DFT results

When RuFe3N (C2) is calculated with PBE, the unit cell volume is 227.7 Å³ and the number of atoms in the cell is 20.
When LiTl2YF6 (Fm-3m) is calculated with HSE06, the unit cell volume (Z = 4) is 642.0 Å³.
We ran r2SCAN on Nb4GaC2P (P-6m2) and found that its unit cell volume is 112.6 Å³ and its number of formula units Z is 1.
When NaYIr5Ag5 (Cmm2) is calculated with PBEsol, the unit cell volume (Z = 2) is 438.9 Å³.
We ran HSEsol on LiLaAg15Ga8Al7Se32 (P1) and found that its unit cell volume (64 atoms) is 1564 Å³.
When iron sesquioxide (Fe2O3) (Cm) is calculated with r2SCAN, the unit cell volume is 437.2 Å³ and the number of atoms in the cell is 40.
When LiAs5O12 (P21/m) is calculated with HSE06, the unit cell volume is 795.6 Å³, the number of atoms in the cell is 72 and the volume per atom is 11.05 Å³.
When hafnium (Hf) (Fm-3m) is calculated with PBE, the unit cell volume (4 atoms) is 90.35 Å³.
We ran PBEsol on MgZn2-type KAg2 and found that its unit cell volume is 277.9 Å³, its number of formula units Z is 4 and its volume per atom is 23.16 Å³.
When CrP2 (C2/m) is calculated with PET-MAD-S 1.6 (machine-learned potential), the unit cell volume is 151.8 Å³, the number of atoms in the cell is 12 and the volume per atom is 12.65 Å³.
We ran PET-OMat-S (machine-learned potential) on La2NBi (P4/nmm) and found that its unit cell volume is 224.1 Å³ and its number of formula units Z is 2.
When NpAm2O6 (P-3m1) is calculated with r2SCAN, the unit cell volume is 117.5 Å³ and the number of formula units Z is 1.
When Pd6GeSi5 (P4mm) is calculated with PBEsol, the unit cell volume (Z = 1) is 170.5 Å³.
When Nb16ZrV (C2/m) is calculated with GFN1-xTB (tight binding), the unit cell volume (Z = 2) is 676.2 Å³.
We ran HSE06+D3 on HfZrS2Se2 (Cm) and found that its unit cell volume (24 atoms) is 586.8 Å³.
When Ba2CuSe3 (P-6) is calculated with SevenNet-0 (machine-learned potential), the unit cell volume (6 atoms) is 239.0 Å³ and the volume per atom is 39.83 Å³.